Simulation summary

Q: What does r2SCAN+D3(BJ)-ATM give for FrLuO2 (P6_3/mmc)?
A: The static k value is 19.

Q: What does DFT (r2SCAN) give for zircon ScVO4?
A: The static k value is 18.

Task: estimate the DFT (r2SCAN) result for KScHBP2O9 (P-1).
Answer: static k value 7

Q: What does DFT (r2SCAN) give for fresnoite-type Ba2TiGe2O8 (P4bm)?
A: The static k value is 21.